First-principles data

Task: estimate the PBEsol result for MgZnGeO4 [Cmc21] (remark: doubtful: the cell and its end members may not have kept one structure).
Answer: energy of mixing from Mg2GeO4 and Zn2GeO4 in the Cmc21 structure 3.236 meV/atom